UPt2Si2 (space group No. 12); r2SCAN; electric field gradient (EFG) Vzz at silicon nuclei -1.13 ×10²¹ V/m²
Ba2CoSbO6 (space group No. 139); r2SCAN+U; incompressibility 131 GPa